## BiPbLa2 [R-3m]
r2SCAN+rVV10 results
unit cell volume (hexagonal axes, 12 atoms): 433.1 Å³

## MoWSe2S2 [P3m1]
PBE+D3(BJ) results
volume of the unit cell: 111.0 Å³
number of formula units Z: 1